First-principles data

With DFT (PBE), we obtain for rocksalt rubidium hydride a Hill-averaged Poisson ratio of 0.201, a polycrystalline longitudinal sound velocity of 2.972 km s⁻¹, a transverse elastic wave velocity in the polycrystal of 1.818 km s⁻¹ and a Debye characteristic temperature from elastic data of 197.6 K.
Calculations on elpasolite cesium sodium bismuth chloride with DFT (PBEsol) yield a Hill-averaged Poisson ratio of 0.281, a polycrystalline longitudinal sound velocity of 2.989 km s⁻¹, a transverse elastic wave velocity in the polycrystal of 1.651 km s⁻¹ and a Debye characteristic temperature from elastic data of 173.4 K.
Calculations on RbIn (Fd-3m, cubic) with DFT (PBEsol) yield a Hill-averaged Poisson ratio of 0.283, a polycrystalline longitudinal sound velocity of 2.344 km s⁻¹, a transverse elastic wave velocity in the polycrystal of 1.291 km s⁻¹ and a Debye characteristic temperature from elastic data of 132.5 K.
With DFT (PBEsol), we obtain for rock-salt RbF (Fm-3m) (at 1 GPa) a Hill-averaged Poisson ratio of 0.306, a polycrystalline longitudinal sound velocity of 3.665 km s⁻¹, a transverse elastic wave velocity in the polycrystal of 1.938 km s⁻¹ and a Debye characteristic temperature from elastic data of 232.6 K. In experiments on RbF (Fm-3m) at ambient pressure, the Debye temperature is 224 K (from elastic constants). In experiments on RbF (NaCl structure, Fm-3m) at ambient pressure, the Poisson's ratio is 0.299 (polycrystal, 298 K, Voigt-Reuss-Hill average of single-crystal constants, from single-crystal elastic constants). In experiments on RbF (rock salt, Fm-3m) at ambient pressure, the longitudinal speed of sound is 3.42 km/s (polycrystal) and the transverse speed of sound is 1.828 km/s (295 K, Hill average of single-crystal constants, ultrasonic pulse).
With DFT (PBEsol), we obtain for LaIn$_{3}$ (Pm-3m, cubic) a Hill-averaged Poisson ratio of 0.264, a polycrystalline longitudinal sound velocity of 3.654 km s⁻¹, a transverse elastic wave velocity in the polycrystal of 2.070 km s⁻¹ and a Debye characteristic temperature from elastic data of 231.2 K. Measurements on LaIn3 (Pm-3m) find a Debye temperature of 168.5 K (calorimetric, from lattice specific heat above 20 K).
With DFT (PBEsol), we obtain for B$_{2}$NP (I-42d, tetragonal) ((110) in-plane biaxial strain of +0.5%) a Hill-averaged Poisson ratio of 0.141, a polycrystalline longitudinal sound velocity of 12.83 km s⁻¹, a transverse elastic wave velocity in the polycrystal of 8.292 km s⁻¹ and a Debye characteristic temperature from elastic data of 1324 K.
Calculations on Na2O (Fm-3m) (at 5 GPa) with DFT (PBEsol) yield a Hill-averaged Poisson ratio of 0.271, a polycrystalline longitudinal sound velocity of 6.747 km s⁻¹, a transverse elastic wave velocity in the polycrystal of 3.784 km s⁻¹ and a Debye characteristic temperature from elastic data of 534.1 K.
With DFT (PBEsol), we obtain for KTaO3 (Pm-3m) (at 6 GPa) a Hill-averaged Poisson ratio of 0.252, a polycrystalline longitudinal sound velocity of 7.569 km s⁻¹, a transverse elastic wave velocity in the polycrystal of 4.356 km s⁻¹ and a Debye characteristic temperature from elastic data of 622.9 K. Experiment gives KTaO3 (Pm-3m) at ambient pressure a Poisson's ratio of 0.27. Experiment gives KTaO3 (cubic perovskite, Pm-3m) at ambient pressure a Debye temperature of 594 K (from elastic constants).